With r2SCAN+rVV10, we obtain for Fm-3m HfC(100) on I4/mcm Mo5Si3(100) a work of separation of 3.09 J/m², a shortest distance across of 2.13 Å and a contact potential of -0.22 eV. Calculations on Fr<sub>3</sub>AlF<sub>6</sub> (space group Fm-3m) with r2SCAN yield an electrons per atom (filled shells, Al 3p) of 0.5, a band centre from the valence band top (filled shells, Al 3p) of -2.49 eV, an electrons per atom (filled shells, F 2p) of 5.8 and a band centre from the valence band top (filled shells, F 2p) of -1.07 eV. Calculations on CaAu4Zn2 (space group I4/mmm) with r2SCAN yield a volume of 18.2 Å³/atom. With r2SCAN, we obtain for Hf<sub>4</sub>In<sub>2</sub>CN (space group P-3m1) a bulk modulus of 146 GPa. Calculations on La<sub>2</sub>Rh<sub>4</sub>PdSb<sub>3</sub> (space group P-4m2) with r2SCAN yield a states at the Fermi level of 0.55 per eV per atom. Calculations on n-type conduction in KSc<sub>2</sub>F<sub>7</sub> (space group Cmmm) with HSE06 + SOC yield a Seebeck coefficient at 900 K (doping 1e+18 per cm³) of -785 μV/K, a Seebeck coefficient at 900 K (doping 1e+19 per cm³) of -587 μV/K, a Seebeck coefficient at 900 K (doping 1e+20 per cm³) of -390 μV/K and a Seebeck coefficient at 900 K (doping 1e+21 per cm³) of -203 μV/K. With r2SCAN with independent particles and G0W0's gap, at long wavelengths, we obtain for InAlO<sub>3</sub> (space group P6<sub>3</sub>/mmc) (gap: G0W0, wavelength: 589, thickness: 500) a long-wave refractive index by independent particles of 1.80 and a long-wave birefringence by independent particles of 0.043. With r2SCAN, we obtain for Ca2Ir2Al (space group Immm) an interband ε2 (3 eV) of 10 and an interband ε2 (5 eV) of 5.3.